First-principles data

formula, space group, method, result
Ca3Au8Si3, C2/m, DFT (r2SCAN), E_above_hull 44 meV atom⁻¹; crystal binding energy relative to isolated atoms 3.94 eV per atom; D(E_F) 0.35 per eV per atom; unrenormalized Sommerfeld coefficient γ_0 11.6 mJ/(mol K²); density ρ 10.86 g cm⁻³; formation enthalpy with spin-orbit coupling -0.551 eV per atom
zinc manganese selenide (ZnMn2Se4), Fd-3m, DFT (r2SCAN), E_above_hull 33 meV atom⁻¹; crystal binding energy relative to isolated atoms 3.35 eV per atom; D(E_F) 0.39 per eV per atom; unrenormalized Sommerfeld coefficient γ_0 6.37 mJ/(mol K²); density ρ 5.39 g cm⁻³
CeOsGe3, I4mm, DFT (r2SCAN), E_above_hull 0.0 meV atom⁻¹; crystal binding energy relative to isolated atoms 5.27 eV per atom; D(E_F) 0.56 per eV per atom; unrenormalized Sommerfeld coefficient γ_0 6.60 mJ/(mol K²); density ρ 9.22 g cm⁻³; formation enthalpy with spin-orbit coupling -0.515 eV per atom
Y-Pd-Al compound Y5Pd2Al4, Pbam, DFT (r2SCAN), E_above_hull 22 meV atom⁻¹; crystal binding energy relative to isolated atoms 4.58 eV per atom; D(E_F) 0.57 per eV per atom; unrenormalized Sommerfeld coefficient γ_0 14.7 mJ/(mol K²); density ρ 5.13 g cm⁻³
ordered Hf0.5Ti0.5, Cmcm, DFT (r2SCAN), E_above_hull 33 meV atom⁻¹; crystal binding energy relative to isolated atoms 5.50 eV per atom; D(E_F) 0.87 per eV per atom; unrenormalized Sommerfeld coefficient γ_0 2.06 mJ/(mol K²); density ρ 9.47 g cm⁻³; formation enthalpy with spin-orbit coupling 0.014 eV per atom
Sr2CaPd3As4, P-4m2, DFT (r2SCAN), E_above_hull 100 meV atom⁻¹; crystal binding energy relative to isolated atoms 3.86 eV per atom; D(E_F) 0.39 per eV per atom; unrenormalized Sommerfeld coefficient γ_0 9.1 mJ/(mol K²); density ρ 6.34 g cm⁻³
Mg-In compound Mg5In2, Cmcm, DFT (r2SCAN), E_above_hull 22 meV atom⁻¹; crystal binding energy relative to isolated atoms 2.00 eV per atom; D(E_F) 0.36 per eV per atom; unrenormalized Sommerfeld coefficient γ_0 5.95 mJ/(mol K²); density ρ 3.67 g cm⁻³
La-Ag-Zn compound LaAg2Zn3, P6/mmm, DFT (r2SCAN), E_above_hull 0.0 meV atom⁻¹; crystal binding energy relative to isolated atoms 2.64 eV per atom; D(E_F) 0.49 per eV per atom; unrenormalized Sommerfeld coefficient γ_0 6.90 mJ/(mol K²); density ρ 7.95 g cm⁻³
SrGe2, P-3m1, DFT (r2SCAN), E_above_hull 0.0 meV atom⁻¹; crystal binding energy relative to isolated atoms 3.76 eV per atom; D(E_F) 0.09 per eV per atom; unrenormalized Sommerfeld coefficient γ_0 0.66 mJ/(mol K²); density ρ 5.08 g cm⁻³
Pd2LaGeSi, I4mm, DFT (r2SCAN), E_above_hull 0.0 meV atom⁻¹; crystal binding energy relative to isolated atoms 5.06 eV per atom; D(E_F) 0.50 per eV per atom; unrenormalized Sommerfeld coefficient γ_0 5.90 mJ/(mol K²); density ρ 7.97 g cm⁻³
IrPd2In3, Cmmm, DFT (r2SCAN), E_above_hull 58 meV atom⁻¹; crystal binding energy relative to isolated atoms 4.16 eV per atom; D(E_F) 0.44 per eV per atom; unrenormalized Sommerfeld coefficient γ_0 6.18 mJ/(mol K²); density ρ 12.04 g cm⁻³; formation enthalpy with spin-orbit coupling -0.395 eV per atom
CsCl-type GdCd, Pm-3m, DFT (r2SCAN), E_above_hull 0.0 meV atom⁻¹; crystal binding energy relative to isolated atoms 2.91 eV per atom; D(E_F) 0.57 per eV per atom; unrenormalized Sommerfeld coefficient γ_0 2.70 mJ/(mol K²); density ρ 8.44 g cm⁻³